| formula | symmetry | method | result |
|---|---|---|---|
| RbTaO3 | P4mm | SevenNet-l3i5+D3(BJ) (machine-learned potential) | conventional cell volume (5 atoms) 83.12 Å³ |
| Ca2Ag2BiSb | Pmc21 | r²SCAN | unit cell volume 309.2 Å³; number of formula units Z 2; volume per atom 25.77 Å³ |
| Pt₃RhTe₆ | R3m | r²SCAN+rVV10 | cell volume (hexagonal axes, Z = 3) 714.0 Å³ |
| LiSrGaN₂ | P2₁/c | r²SCAN | unit cell volume 261.8 Å³; number of atoms in the cell 20 |